Simulation summary

ordered Mg0.5Zn0.5Se (R3m, rhombohedral), under uniaxial strain of +3% in the [0001] direction, other dimensions fixed by PBEsol → lowest Γ-point phonon frequency excluding acoustic modes (imaginary reported as negative) 55.00 cm⁻¹
ScAlN2 (R-3m), +2.25% shear strain between [0001] and [11-20] by PBEsol → lowest Γ-point phonon frequency excluding acoustic modes (imaginary reported as negative) 210.5 cm⁻¹, mean electronic dielectric constant ε∞ 8.051, polarization-averaged long-wavelength refractive index 2.837
B2 PdCu (Pm-3m, cubic), uniaxial strain ∥ [110]: -1% by MEAM (force field) → lowest Γ-point phonon frequency excluding acoustic modes (imaginary reported as negative) 172.8 cm⁻¹
tungsten disulphide (WS2) (P63/mmc, hexagonal), +1.2% isotropic strain within the (0001) plane by optB86b-vdW → lowest Γ-point phonon frequency excluding acoustic modes (imaginary reported as negative) 25.47 cm⁻¹
AlB2-type NbB2 (P6/mmm), +1% biaxial strain in the (11-20) plane by CHGNet 0.3.0 (machine-learned potential) → lowest Γ-point phonon frequency excluding acoustic modes (imaginary reported as negative) 68.11 cm⁻¹
ordered ZrS0.5Se1.5 (Cm, monoclinic) by MACE-MPA-0+D3(BJ) (machine-learned potential) → lowest Γ-point phonon frequency excluding acoustic modes (imaginary reported as negative) 47.91 cm⁻¹
InPd (P-6m2, hexagonal) by r²SCAN → lowest Γ-point phonon frequency excluding acoustic modes (imaginary reported as negative) 118.0 cm⁻¹
hcp cadmium metal (P63/mmc, hexagonal), uniaxial strain ∥ [0001]: +1.6% by r²SCAN → lowest Γ-point phonon frequency excluding acoustic modes (imaginary reported as negative) 33.31 cm⁻¹, phonon-limited in-plane resistivity ρab at 300 K 16.02 μΩ·cm, phonon-limited resistivity along the c axis at 300 K 28.24 μΩ·cm, electron-phonon coupling parameter 1.143, conduction-electron mean free path at 300 K 7.057 nm; vs measured: unstrained Cd (P63/mmc): resistivity 6.87 μΩ cm (single crystal, in the basal plane, 298 K); unstrained Cd (hcp, P63/mmc): electron–phonon coupling constant 0.38; unstrained Cd (hexagonal, P63/mmc): resistivity 7.79 μΩ cm (single crystal, along c, 273 K)
rosiaite (lead metaantimonate) by PBEsol → lowest Γ-point phonon frequency excluding acoustic modes (imaginary reported as negative) 76.00 cm⁻¹, directionally averaged lattice thermal conductivity κL at 300 K 5.277 W m⁻¹ K⁻¹, lattice thermal conductivity perpendicular to the c axis at 300 K 6.725 W m⁻¹ K⁻¹, lattice thermal conductivity parallel to c (300 K) 2.380 W m⁻¹ K⁻¹, direction-averaged lattice contribution to the thermal conductivity at 300 K with every element isotopically pure 5.301 W m⁻¹ K⁻¹
TaMo3N4 (P-6m2) by MACE-MPA-0 (machine-learned potential) → lowest Γ-point phonon frequency excluding acoustic modes (imaginary reported as negative) 92.93 cm⁻¹
spinel silicon nitride, +1% isotropic strain within the (001) plane by PBE → lowest Γ-point phonon frequency excluding acoustic modes (imaginary reported as negative) 291.8 cm⁻¹, mean electronic dielectric constant ε∞ 5.339, polarization-averaged long-wavelength refractive index 2.311, refractive index difference ne − no -0.016; vs measured: unstrained Si3N4 (amorphous): electronic permittivity 4.2, refractive index 2.02 (at 633 nm)
ZrCu2Zn (Fm-3m) by PET-OMAD-S (machine-learned potential) → lowest Γ-point phonon frequency excluding acoustic modes (imaginary reported as negative) 134.4 cm⁻¹